At the r2SCAN level, trimagnesium diarsenate in I-4, #82 shows an energy separation between the two highest valence bands of 0.00 eV.
At the r2SCAN+rVV10 level, UPb2K2S6 in C2/m, #12 shows an energy separation between the two highest valence bands of 0.45 eV.
According to r2SCAN, Cu7PS6 in P213, #198 has an energy separation between the two highest valence bands of 0.00 eV.
At the r2SCAN level, TaNbFe2Sb2 in Pm shows an energy separation between the two highest valence bands of 0.00 eV.